compound & symmetry & theory & logarithmic volume derivative of the magnetic moment & bulk modulus (K) [GPa] \\
\hline
Al₇Co₂Fe₂ & C2/m & r²SCAN & 1.23 & 135 \\
Nb₂CuO₆ & Pbcn & r²SCAN & 0.25 & 129 \\